First-principles data

According to r2SCAN+rVV10, a NiAl(110)/Mg₂Sn(111) stack has a shortest distance across of 2.51 Å and an interface dipole of 1.88 eV.

At the r²SCAN level, CaHF (P4₂22) shows a volume of 13.4 Å³/atom.

At the r2SCAN+rVV10 level, KGe2Se4 (Cm) shows a volume of 28.7 Å³/atom.

At the r²SCAN level, FePd₂Au (P4/mmm) shows a magnetisation of 0.75 T and a spin polarisation at Fermi level of -40 %.

According to GGA-PBEsol, UAuP₂ (I4/mmm) has a density of states within about 0.2 eV of the Fermi level of 1.409 states/eV per atom and a spin polarisation near the Fermi level of 11.21 %.

At the r2SCAN+D3(BJ) level, N (C2/c) (external pressure of 6 GPa) shows a lowest optical phonon at the zone centre (negative if imaginary) of 116.5 cm⁻¹.

At the r2SCAN with HSE06 band edges level, N on O's site in AlSiO3 (P-31m) (remark: further charges may be stable) shows a unpaired electrons (charge 0) of 1 and a unpaired electrons (charge -1) of 0.00.

According to HSE, Tl₂ZnBr₄ (P2₁/m) has a computed least direct gap of 4.27 eV, a computed band gap with spin-orbit coupling of 3.80 eV and a computed least direct gap with spin-orbit coupling of 3.90 eV.